{"formula": "HgCd4S3Te2", "sg": "Cm, monoclinic", "xc": "DFT-r2SCAN", "lattice parameter a [Å]": 14.44, "unit-cell parameter b [Å]": 4.364, "unit-cell edge length c [Å]": 10.64, "calculated density [g/cm3]": 5.727, "average distance from each atom to its closest neighbor [Å]": 2.610, "cell angle beta (conventional cell) [°]": 120.0}
{"formula": "CaSr2Rb3Cl9", "sg": "P-3m1, trigonal", "xc": "r2SCAN+rVV10", "CBM effective mass [mₑ]": 0.45}
{"formula": "MgAuAl", "sg": "Pnma", "xc": "DFT-r2SCAN", "volume-normalized absorption cross section of a small nanosphere in water (400–700 nm) [μm²/μm³]": 17, "volume-normalized absorption cross section of a small nanosphere in water (700–1350 nm) [μm²/μm³]": 2.8}
{"formula": "palladium (001)/zinc oxide (11−20) interface", "xc": "r2SCAN+rVV10", "interface spacing [Å]": 1.91}